a-Si₂₅.₇Ta₅Y₅O₅₀.₂N₁₄.₁ was studied in r2SCAN (remark: a learned potential made the glass), where its ΔE_form equals -2.542 eV/atom. a-Si₁₉.₉Sr₁₇.₉Ti₂.₈O₅₁N₈.₃ was studied in r2SCAN (remark: a learned potential made the glass), where its ΔE_form equals -2.865 eV/atom. Within r2SCAN, a-Si₁₉.₅Al₁₃.₁Ti₂.₈O₆₄.₅ (remark: a learned potential made the glass) is found to have a ΔE_form of -2.989 eV/atom. Within r2SCAN, a-Al₂₂.₈Sr₁₂.₈Ti₃.₃Si₂.₅O₅₈.₆ (remark: a learned potential made the glass) is found to have a ΔE_form of -3.191 eV/atom.